## K5Ag3F12 (C2/m)
r2SCAN results
volume of the conventional unit cell (40 atoms): 664.4 Å³

## BeMg2Zn2Te5 (R3m)
r2SCAN results
volume of the conventional unit cell (hexagonal axes): 880.7 Å³
number of formula units Z: 3

## LaYO<sub>2</sub>Te (I4mm)
r2SCAN+D3(BJ) results
volume of the conventional unit cell (Z = 2): 204.9 Å³

## AgNaMnTe2 (F222)
PBEsol results
volume of the conventional unit cell (Z = 4): 522.9 Å³
volume per atom: 26.14 Å³

## AlB2-type MnB<sub>2</sub> (P6/mmm)
PBE0 results
volume of the conventional unit cell (Z = 1): 24.78 Å³

## Sb<sub>2</sub>TeSe<sub>2</sub> (R-3m)
optB86b-vdW results
volume of the conventional unit cell (hexagonal axes): 432.9 Å³
number of atoms in the cell: 15

## intermetallic LiSc<sub>4</sub>Zn<sub>3</sub> (I4/mmm)
r2SCAN results
volume of the conventional unit cell: 302.1 Å³
number of atoms in the cell: 16
volume per atom: 18.88 Å³

## FeSiO<sub>3</sub> (Pbca)
r2SCAN+rVV10 results
volume of the conventional unit cell: 861.6 Å³
number of atoms in the cell: 80

## In<sub>4</sub>P<sub>2</sub>AsSb (P-4m2)
GFN1-xTB (tight binding) results
volume of the conventional unit cell: 229.2 Å³
number of formula units Z: 1
volume per atom: 28.65 Å³

## intermetallic NiAl<sub>4</sub> (R-3m)
BEEF-vdW results
volume of the conventional unit cell (hexagonal axes, 15 atoms): 222.9 Å³

## GeHf<sub>3</sub>O<sub>8</sub> (Immm)
PBEsol results
volume of the conventional unit cell (Z = 2): 282.8 Å³

## CdSnSe2 (P-4m2)
PBEsol results
volume of the conventional unit cell (4 atoms): 130.2 Å³
volume per atom: 32.55 Å³

## iridium carbide (Ir<sub>2</sub>C) (Pnnm)
HSE06 results
volume of the conventional unit cell (6 atoms): 71.09 Å³
volume per atom: 11.85 Å³

## CePd2Ga2 (P4/nmm)
r2SCAN results
volume of the conventional unit cell: 192.4 Å³
number of formula units Z: 2
volume per atom: 19.24 Å³

## bismuth scandium oxide (BiScO<sub>3</sub>) (R3m)
PBEsol results
volume of the conventional unit cell (hexagonal axes): 213.0 Å³
number of formula units Z: 3
volume per atom: 14.20 Å³

## intermetallic Y<sub>4</sub>CoIn<sub>3</sub> (P4/mmm)
r2SCAN results
volume of the conventional unit cell (8 atoms): 198.6 Å³
volume per atom: 24.82 Å³